First-principles data

According to DFT-HSE06, the Mg_{Al}-C_{N} complex in aluminum nitride (remark: C_N–Mg_Al(+4) can rearrange into a lower defect; C_N–Mg_Al(+4) may not be converged) has a total magnetic moment in charge state +4 of 0 μ_B.